Computed values

crystal  symmetry  functional  remark  result
CsCl-type MnNi  -  mBEEF  -  net moment per formula unit 4.87 μB
Th3Sb4  #220  HSEsol  -  net magnetic moment per f.u. 0.00 μB
Mn2RuCoGe2  P-6m2  r²SCAN  another spin order may be lower  net magnetic moment per f.u. 7.66 μB
BaLaZnFeO5  P4mm  HSE  -  net magnetic moment 0.00 μB per formula unit
RuNi2Ti3  #123  r²SCAN  -  magnetic moment per formula unit 0.00 μB
MnHfSi  #189  r²SCAN  -  total magnetic moment 2.65 μB per formula unit
Ga3PtEu  #42  GGA-PBEsol  another spin order may be lower  net magnetic moment 6.88 μB per formula unit
Tl6Co5Mn  #65  optPBE-vdW  another spin order may be lower  magnetic moment 7.3 μB per formula unit
SbAsSe3  #62  HSE06+D3  -  magnetic moment per formula unit 0.00 μB
MnCo2Al4  R-3m  mBEEF  other calculations of this phase find no net moment  net moment 3.28 μB/formula unit
Al3NiCo4  #99  r²SCAN  another spin order may be lower  total spin moment per formula unit 5.96 μB
AuCo2  #139  GGA-PBEsol  another spin order may be lower  total magnetic moment per formula unit 3.44 μB
In2Ca3P4  #58  r²SCAN  -  total spin moment per formula unit 0.00 μB
CrPSe4  #12  BEEF-vdW  other calculations of this phase find no net moment  net magnetic moment 2.43 μB/formula unit
IrPb15Te24  #1  r2SCAN+rVV10  -  total spin moment 0.00 μB per formula unit
Al3NiLa3Si2  #189  r²SCAN  -  magnetic moment 0.00 μB per formula unit
PtNiTe2  #160  r²SCAN  -  magnetic moment 0.00 μB per formula unit
Pt2Ni3Fe  #65  r²SCAN  -  total magnetic moment per formula unit 6.35 μB
Heusler MnCo2Sb  #225  WC  -  total magnetic moment 5.95 μB/formula unit
Fe3Pb4O8Cl  #123  WC  other calculations of this phase find no net moment  magnetic moment per formula unit 12.94 μB
Tl4Sn2SiO11P2  #4  r2SCAN+rVV10  -  magnetic moment per formula unit 0.00 μB
HfCu2Tl2Te4  #72  r2SCAN+rVV10  -  total spin moment 0.00 μB per formula unit
Sn3AlMn8Nb4  #221  r2SCAN+rVV10  -  net magnetic moment 22.02 μB/formula unit
V3KCs2F12  #2  r2SCAN+U  -  magnetic moment 6.00 μB/formula unit
ZnCd3Te4  #121  r2SCAN+rVV10  -  magnetic moment 0.00 μB per formula unit
Ga2GeO5  #12  r²SCAN  -  magnetic moment per formula unit 0.00 μB
Co2Hf  #227  DFT-LDA  doubtful  net magnetic moment 0.10 μB/formula unit
In5Te6  C2/m  r2SCAN+rVV10  -  total magnetic moment 0.00 μB per formula unit
Sr2CrVO6  Fm-3m  r2SCAN+rVV10  -  total magnetization 0.00 μB per formula unit
VLiK2F6  #225  r2SCAN+U  the magnetic order is undecided  magnetic moment 2.0 μB/formula unit
Fe4Mg7Li5  #160  GGA-PBE  another spin order may be lower  magnetic moment 4.82 μB/formula unit
AlAuFeTa  #216  revTPSS  not the ground state  net moment 1.54 μB/formula unit